We ran r²SCAN on B2CuRh5Zn2 [P4/mbm, #127] and found that its imaginary part of the interband dielectric function at 3 eV is 12 and its imaginary part of the interband dielectric function at 5 eV is 7.8.
We ran r²SCAN on O12Pb5Sn3 [P1, #1] (-0.5% biaxial strain in the (001) plane) and found that its E_strained − E_unstrained is 0.440 meV per atom and its mean in-plane stress (negative in compression) is -0.856 GPa.
We ran r2SCAN+U on Ca2CrO6Ta [P21/c, #14] and found that its Pugh's ratio B/G is 1.74, its longitudinal speed of sound is 7.43 km/s, its shear-wave speed cs is 4.24 km/s, its average sound velocity is 4.71 km/s, its Debye temperature TD is 622 K and its κ_min is 1.7 W/m·K.
When Al4CdSSb4 [R3m, #160] is calculated with the Wannier-Mott model (on r2SCAN's masses and permittivity) (remark: by the Wannier-Mott model), the computed excitonic binding energy entering the optical bandgap is 0.02 eV.
When ordered Na1.5Li0.5NpN3 [C2/m, #12] is calculated with r2SCAN shifted to the HSE06 gap + spin-orbit coupling, the computed onset–gap separation (E_onset − E_gap) is 0.10 eV, the lowest photon energy with direct absorption coefficient α_dir ≥ 10 μm⁻¹ is 1.96 eV, the direct-transition absorption coefficient α(589 nm) is 18 per μm and the limiting efficiency of a 0.5-micrometre-thick solar cell based on the direct absorption spectrum is 23.8 %.
We ran r2SCAN with HSE06 band edges on a Si atom occupying a Ti lattice site in titanium dioxide-II [Pbcn, #60] and found that its number of unpaired electrons in the +2 charge state is 0.00, its number of unpaired electrons in the +1 charge state is 1 and its number of unpaired electrons in the 0 charge state is 0.00.
When BaGe3Pd [I4mm, #107] is calculated with r²SCAN, the real dielectric function ε1(633 nm) is 2.2 and the Im(ε) at 633 nm is 15.
We ran r2SCAN and HSE06 on AlInIrO6 [P-31c, #163] and found that its frequency ω of the strongest infrared-active mode is 534 cm^-1, its integrated molar absorption coefficient of the strongest IR band is 4604 km/mol, its sum of infrared (IR) band intensities is 9416 km/mol and its highest longitudinal-optic (LO) polar mode frequency is 746 cm^-1.
We ran r²SCAN on Ca2Mn2O2SSe [Cm, #8] and found that its Neel temperature is 202 K, its MFA critical temperature Tc is 631 K, its Weiss temperature is -687 K, its magnon band width is 65 meV and its maximum magnon velocity v_max is 23 km/s.
When AgKPo [P4/nmm, #129] is calculated with PET-MAD-S 1.6 (machine-learned potential), the formation enthalpy is -0.6 eV per atom.
When H at an interstitial site in Ba3NaO6Ta [R-3c, #167] is calculated with HSE, the (+1/-1) defect level above the top of the valence band is 3.36 eV and the (+1/-1) defect level below the bottom of the conduction band is 1.56 eV.
When Pd5Ti3 [P4/mmm, #123] (+0.8% biaxial strain in the (110) plane) is calculated with GGA-PBEsol (remark: without LO-TO splitting), the highest phonon wavenumber at q = 0 (without LO–TO splitting) is 261 cm^-1.
When Gd substituting for In in zinc-blende InSb [F-43m] (12.5% Gd) is calculated with BEEF-vdW, the net spin magnetisation per cell is 7.062 μ_B and the largest local magnetic moment (spin contribution) is 6.789 μ_B.
We ran r2SCAN with HSE06 band edges on C on O's site in Y(SeO3)F [P21/m] (site 2e at 0.08 0.25 0.48) (remark: further charges may be stable) and found that its PL FWHM (300 K, electron capture, initial charge +1) is 0.67 eV.
We ran r²SCAN on WTiSiN [Pmm2] and found that its formation enthalpy is -0.5 eV per atom.
When La2S2Se [Cmc21, #36] is calculated with HSE, the computed energy band gap is 1.3 eV.
When Pd8InGe2 [C2/m] is calculated with r²SCAN, the ρλ along the worst axis is 17.2 ×10⁻¹⁶ Ω m².
We ran HSE on Ba substituting for K in KNaRu2O6 [C2/c] (1 in 4) (remark: not the ground state) and found that its lattice constant a is 8.031 Å, its unit cell dimension b is 13.64 Å, its unit-cell parameter c is 7.039 Å, its average distance from the dopant site to its 6 nearest neighbors is 2.692 Å and its lattice volume change on a per-atom basis is -0.868 %.
We ran HSE on Pb2S4SnZn [Pm, #6] (at 8 GPa) and found that its electron effective mass is 0.38 m_e.
We ran r²SCAN on AcErO3 [Pnma, #62] and found that its electron effective mass for density of states calculations is 0.36 m_e, its electron effective density of states (Nc) at 300 K is 5.3e+18 per cm³, its splitting between the lowest and second-lowest conduction bands is 0.28 eV, its effective hole mass is 3.3 m_e, its hole density-of-states effective mass is 6.9 m_e and its effective density of states in the valence band at 300 K is 4.6e+20 per cm³.
When Ru4YZr [F-43m, #216] is calculated with r²SCAN, the principal EFG component Vzz at the Y site is 0.00 ×10²¹ V/m², the principal EFG component Vzz at the Zr site is 0.00 ×10²¹ V/m², the principal EFG component Vzz at the Ru site is -2.91 ×10²¹ V/m², the ruthenium electric field gradient (EFG) asymmetry parameter is 0.00, the abs(CQ) for Ru is 32.4 MHz and the highest NQR transition frequency for Ru is 9.71 MHz.
When ZrNi2Ir [Pmmn] is calculated with r²SCAN, the ρλ along the worst axis is 20.9 ×10⁻¹⁶ Ω m² and the transport spin polarization Pt is 23 %.
When Ti2NbFe [P4/mmm] is calculated with r²SCAN, the formation enthalpy is -0.1 eV per atom.
We ran r²SCAN on the (110) facet of Co2FeSi [Fm-3m, #225] and found that its workfunction is 4.9 eV.
We ran r2SCAN+rVV10 on PtRhTe3 [R-3m, #166] and found that its L* is 80, its colour parameter a* is -1, its yellowness (b*) is -3 and its chroma in the CIE L*a*b* colour space is 3.
When CaCl6Rb4 [R-3c, #167] is calculated with r2SCAN+rVV10, the atomic volume is 32 Å3/atom.
When Ba2O6PtPu [C2/m, #12] is calculated with r2SCAN+U, the magnetic moment at the Pt site is -0.37 μ_B and the magnetic moment at the Pu site is 2.63 μ_B.
When the (100) facet of AuPd5 [C2/m, #12] (9.0 Å film) is calculated with HSE (remark: doubtful: it includes the strain energy of another functional's geometry), the surface energy σ is 1.2 J/m2.
When ordered Sn0.875Ge0.125O2 [Immm, #71] is calculated with r²SCAN, the lattice thermal conductivity along the a axis at 300 K from the Boltzmann transport equation with r2SCAN is 25.33 W/m·K, the b-axis κl at T = 300 K obtained by solving the BTE with the r²SCAN functional is 24.61 W/m·K, the c-axis κ_lat at 300 K from first-principles Boltzmann transport (r²SCAN) is 28.89 W/m·K, the phonon mean free path at which the normalized cumulative κL reaches 0.5 (BTE with r2SCAN, T = 300 K) is 75.3 nm, the isotropic average of the lattice thermal conductivity tensor at 300 K without isotopic disorder (phonon Boltzmann equation, r2SCAN meta-GGA) is 27.31 W/m·K and the four-phonon scattering rate of heat-carrying phonons normalized to their total rate at 300 K (Boltzmann equation, r2SCAN functional) is 3.7 %.
When TiMoN [P4/nmm] is calculated with PET-OMAD-S (machine-learned potential), the formation enthalpy is -1.2 eV per atom.
When Ag5Ni [Cmmm, #65] (+0.75% biaxial strain in the (001) plane) is calculated with r²SCAN (remark: without LO-TO splitting), the highest phonon wavenumber at q = 0 (without LO–TO splitting) is 182 cm^-1.
We ran r²SCAN on Pd4Y3 [R-3, #148] and found that its 4d orbital population per Y atom (occupied states) is 1.9, its yttrium 4d band centre (filled states only, Fermi level at zero) is -2.61 eV, its 4d orbital population per Pd atom (occupied states) is 9.3 and its palladium 4d band centre (filled states only, Fermi level at zero) is -3.33 eV.